DFT results

WSSe (space group P3m1)
functional: PET-OMAD-S+D3(BJ) (machine-learned potential)
unit cell volume (Z = 4): 211.8 Å³

SnCdF4 (space group R-3m)
functional: PBE
unit cell volume (hexagonal axes, 18 atoms): 276.0 Å³
volume per atom: 15.33 Å³

BeCr2O4 (space group Fd-3m)
functional: PBE
cell volume V (Z = 8): 496.7 Å³
volume per atom: 8.870 Å³

Sr2CaAu (space group P4mm)
functional: PBEsol
cell volume V: 142.1 Å³
number of atoms in the cell: 4